Task: estimate the r²SCAN result for Ge<sub>5</sub>Si<sub>4</sub>C in Imm2.
Answer: volume of the conventional unit cell 380.9 Å³ and number of atoms in the cell 20

Q: What does r²SCAN+rVV10 give for clinobarylite (Be<sub>2</sub>BaSi<sub>2</sub>O<sub>7</sub>)?
A: The volume of the conventional unit cell (24 atoms) is 264.0 Å³.

Q: What does rVV10 give for TaHf2Se6 in C2/m?
A: The volume of the conventional unit cell (18 atoms) is 453.2 Å³ and the volume per atom is 25.18 Å³.

Q: What does r²SCAN+D3(BJ) give for Hg<sub>6</sub>AsP<sub>3</sub>Cl<sub>4</sub> in P1?
A: The volume of the conventional unit cell is 380.2 Å³ and the number of atoms in the cell is 14.

Task: estimate the DFT-LDA result for Sr<sub>2</sub>HfAlO<sub>6</sub> (strontium hafnium aluminum oxide) in Fm-3m.
Answer: volume of the conventional unit cell (40 atoms) 475.5 Å³

Task: estimate the r²SCAN result for FePd2Se2 in Ibam.
Answer: volume of the conventional unit cell (Z = 4) 333.6 Å³

Q: What does r²SCAN give for Al<sub>3</sub>NbO<sub>7</sub> (aluminum niobium oxide) in Pnma?
A: The volume of the conventional unit cell is 559.0 Å³ and the number of atoms in the cell is 44.

Q: What does PET-OMat-S (machine-learned potential) give for BaSr<sub>3</sub>Bi<sub>2</sub>S (barium strontium bismuth sulfide) in I4mm?
A: The volume of the conventional unit cell (14 atoms) is 557.1 Å³.

Task: estimate the r²SCAN result for intermetallic Ag<sub>2</sub>Zn in Fmmm.
Answer: volume of the conventional unit cell 193.5 Å³ and number of atoms in the cell 12

Q: What does GGA-PBEsol give for Ti<sub>4</sub>VGe<sub>3</sub> (titanium vanadium germanide) in I4/mcm?
A: The volume of the conventional unit cell is 480.6 Å³ and the number of atoms in the cell is 32.

Q: What does PET-MAD-S 1.6+D3(BJ) (machine-learned potential) give for ZrPtS<sub>4</sub> (zirconium platinum sulfide) in P2/m?
A: The volume of the conventional unit cell (Z = 1) is 124.6 Å³.

Q: What does r²SCAN give for VWSi<sub>2</sub> (vanadium tungsten silicide) in Cmme?
A: The volume of the conventional unit cell (160 atoms) is 2157 Å³.